First-principles data

With DFT-r2SCAN, we obtain for Li3AlP2 [Cmce] an energy of formation of -0.86 eV per atom.